Computed values

formula  space group  theory  result
CaFeSi2O6 hedenbergite  -  r²SCAN+U, at 300 K with vibrations  cell volume 458.8 Å³; number of formula units Z 4
Sc2MoGa5 intermetallic  I4mm  r²SCAN+rVV10  cell volume 262.9 Å³; number of formula units Z 2
scandium silver hafnium selenide ScAgHfSe4  Imma  PET-MAD-S 1.6 (machine-learned potential)  cell volume 700.8 Å³; number of atoms in the cell 28
iridium monoboride  P6_3/mmc  WC  cell volume (4 atoms) 41.45 Å³; volume per atom 10.36 Å³
Mg3ZnCd2Se3Te3  Cm  DFT (PBEsol)  cell volume (24 atoms) 700.6 Å³
L10 NbIr  -  PET-OMat-S (machine-learned potential)  cell volume (2 atoms) 32.38 Å³
titanium monoxide  P-62m  DFT (r2SCAN)  cell volume (Z = 3) 61.54 Å³
ordered TiTe0.5Se1.5  Pm  r²SCAN+rVV10  cell volume 141.4 Å³; number of atoms in the cell 6
SiONH  P-62c  r²SCAN+rVV10  cell volume 294.2 Å³; number of atoms in the cell 24
HfTi3N5  Cmcm  DFT (r2SCAN)  cell volume (Z = 4) 365.4 Å³
scandium carbide Sc3C2  R-3m  r²SCAN+rVV10  cell volume (hexagonal axes, 15 atoms) 250.1 Å³; volume per atom 16.67 Å³
cesium palladium antimonide CsPdSb  P4/nmm  DFT (PBE)  cell volume (6 atoms) 264.2 Å³